First-principles data

At the r2SCAN meta-GGA level, Sn₂AlNb₅ (I4/mcm, tetragonal) shows a Fermi-level DOS including spin-orbit effects of 0.56 per eV per atom.
At the r2SCAN meta-GGA level, NiPtMoW (Pmmm, orthorhombic) shows a ρ_calc of 15.63 g/cm^3, an average nearest-neighbor distance ⟨dNN⟩ of 2.646 Å, a cell parameter a of 3.728 Å, a b-axis lattice constant of 3.758 Å, a unit cell dimension c of 4.046 Å and a mean W-site bond distance (CN = 12) of 2.719 Å.
According to GGA-PBEsol, CaGa2S2Se2 (Cccm) has a calculated band gap Eg of 2.07 eV.
At the HSE06 hybrid DFT level, SnPdLuLi (F4̄3m, cubic) shows a calculated direct gap Eg,dir of 1.073 eV.
According to SevenNet-l3i5 (machine-learned potential), CsO4Br (F-43m) has a modulus of rigidity (Hill average) of 2.88 GPa, a Hill-averaged Young's modulus of 7.77 GPa, an elastic stiffness coefficient c11 of 14.60 GPa, an elastic stiffness coefficient c12 of 5.70 GPa, an elastic stiffness coefficient c44 of 2.13 GPa and a polycrystalline Poisson's ratio ν (Hill average) of 0.351.
According to r2SCAN shifted to the HSE06 gap, RbNbO3 (P-1) has a RI at 589 nm (26° from the c axis) of 1.87, a n(589 nm) at 24° from the b axis of 1.90 and a refractive index at 589 nm in a direction 26° from the a axis of 1.92.
According to r2SCAN+U, MnLaSrSbO₆ (Pc, monoclinic) has a formation energy of -2.73 eV atom⁻¹.
According to r2SCAN+U, MnCoNd₂O₆(0 1 0) surface (P2₁/c, monoclinic) (terminated by O over O and Nd) (remark: 4f moments left out) has an on-site magnetic moment μ of the outermost Co atoms of 2.46 μ_B and an on-site magnetic moment μ of the outermost Mn atoms of 2.67 μ_B.